Crystal & Symmetry & Case & Theory & Remark & Result \\
\hline
Fe₂BaGeSe₆ & P1̄ & - & r2SCAN meta-GGA & - & density 4.80 g/cm³; energy above competing phases 75 meV/atom; cohesive energy 3.79 eV/atom \\
Au₂MgSr & R3̄m & - & r2SCAN meta-GGA & - & field gradient Vzz (Sr) -4.26 ×10²¹ V/m²; field gradient's asymmetry (Sr) 0.00; quadrupole coupling size (Sr) 31.4 MHz; highest NQR line (Sr) 5.24 MHz; field gradient Vzz (Mg) 2.46 ×10²¹ V/m²; field gradient's asymmetry (Mg) 0.00 \\
Ni₃Pd₂CoAs₃ & Amm2 & - & DFT (PBEsol) & - & volume 12.9 Å³ per atom \\
brownmillerite GaMnCa₂O₅ & Ima2 & neutral Mn vacancy (VMn), Mn-rich growth conditions & r2SCAN+U & - & unrelaxed formation energy 7.68 eV; change of net moment -7 μB \\
Hf₂CuLaN₄ & Cmcm & P incorporated on the N sublattice (PN) (next to 4 Hf), 1/16 substitution & SevenNet-0+D3(BJ) (machine-learned potential) & - & substitution energy 2.06 eV \\
hexagonal indium mononitride & - & N vacancy (VN) & a hydrogen-like model (on r2SCAN's band mass) & a hydrogen-like estimate & defect's donor level, below the conduction-band bottom 0.00 eV; defect's deepest level, from the nearer band edge 0.00 eV \\
L10 IrTa(110) slab & - & 4.0 Å thick layer & DFT (PBEsol) & - & density of states within about 0.2 eV of the Fermi level 1.107 states/eV per atom \\
CrO₅P & P1̄ & - & r2SCAN+U & - & electrons per atom (filled shells, Cr 3d) 3.9; band centre from the valence band top (filled shells, Cr 3d) -4.03 eV; electrons per atom (filled shells, P 3p) 1.0; band centre from the valence band top (filled shells, P 3p) -5.44 eV; electrons per atom (filled shells, O 2p) 4.8; band centre from the valence band top (filled shells, O 2p) -3.26 eV \\
MnCr₂V₈ & C2/m & - & r2SCAN meta-GGA & - & mean Bader basin volume (V) 12.1 Å³; mean Bader basin volume (Cr) 14.2 Å³; mean Bader basin volume (Mn) 14.8 Å³ \\
InNa₂AsTe₄ & P2/m & - & r2SCAN+rVV10 & - & electrons per atom (filled shells, In 5s) 1.1; band centre from the valence band top (filled shells, In 5s) -5.69 eV; electrons per atom (filled shells, In 5p) 1.8; band centre from the valence band top (filled shells, In 5p) -4.73 eV; electrons per atom (filled shells, As 4s) 2.0; band centre from the valence band top (filled shells, As 4s) -10.08 eV \\
C₁₆H₁₈N₂O₃S & P1̄ & - & r2SCAN+rVV10 & - & volume 9.1 Å³ per atom \\
pyrochlore Nb₂Hg₂O₇ & - & - & r2SCAN meta-GGA & - & electrons per atom (filled shells, Hg 5d) 9.9; band centre from the valence band top (filled shells, Hg 5d) -4.58 eV; electrons per atom (filled shells, Nb 4d) 2.5; band centre from the valence band top (filled shells, Nb 4d) -3.55 eV; electrons per atom (filled shells, O 2p) 4.9; band centre from the valence band top (filled shells, O 2p) -2.11 eV \\
ZnIn3PTe4 & P1 & - & HSE06 hybrid DFT & - & lowest optical phonon at the zone centre (negative if imaginary) 56.18 cm⁻¹ \\
wurtzite boron monophosphide & - & +6.75% [11̄00]/[112̄0] shear strain & DFT-LDA & - & energy relative to the unstrained cell 29.12 meV/atom; shear stress 12.15 GPa \\
orthorhombic CuSbS₂(001) with a tetragonal MnAl(001) overlayer & - & - & r2SCAN+rVV10 & this method failed a lab check: work of separation & work of separation 2.28 J/m² \\
cubic perovskite KTaO₃(110) with an orthorhombic Nb₂B₃(010) overlayer & - & - & r2SCAN+rVV10 & - & shortest distance across 1.94 Å; interface dipole -0.261 eV \\
PdNi2Sn4 & R-3m & at 16 GPa & DFT (PBEsol) & - & lowest optical phonon at the zone centre (negative if imaginary) 99.86 cm⁻¹ \\
TaLi₇O₆ & R3 & H at an interstitial site (Hᵢ), at the chemical potential limit most favorable to the defect & r2SCAN with HSE06 band edges & - & formation energy with Fermi level in mid gap 0.45 eV \\
ZnNa₂Si₃O₈ & P2₁ & - & r2SCAN meta-GGA & - & mean Bader basin volume (Na) 9.1 Å³; mean Bader basin volume (Zn) 11.1 Å³; mean Bader basin volume (Si) 2.8 Å³; mean Bader basin volume (O) 17.4 Å³ \\
NiDy₂BaO₅(100) slab & Immm & NiDy2BaO5-terminated, with NiDy2BaO5 beneath, from the bulk band edges & HSE06 hybrid DFT & 4f levels left out & surface ionization energy 4.54 eV \\
SnCoMg₂ & P6₃/mmc & uniaxially strained by +1% along [112̄0] & r2SCAN meta-GGA & - & volume 18.1 Å³ per atom \\
ZrInCuSe₂S & Cmcm & - & HSE06+SOC & - & undoped conductivity over relaxation time (a, 600 K) 0.0036 ×10¹⁸ per Ω m s; undoped conductivity over relaxation time (a, 900 K) 0.10 ×10¹⁸ per Ω m s; undoped conductivity over relaxation time (b, 600 K) 0.0025 ×10¹⁸ per Ω m s; undoped conductivity over relaxation time (b, 900 K) 0.062 ×10¹⁸ per Ω m s; undoped conductivity over relaxation time (c, 600 K) 0.0019 ×10¹⁸ per Ω m s; undoped conductivity over relaxation time (c, 900 K) 0.051 ×10¹⁸ per Ω m s \\
ScFrS₂ & R3̄m & - & HSE06 hybrid DFT & - & calculated band gap 2.53 eV \\
CuInSiTe4 & I-4 & (001) surface, ending in half a plane of Te over Si, from the bulk band edges & HSE06 hybrid DFT & - & surface electron affinity 3.81 eV \\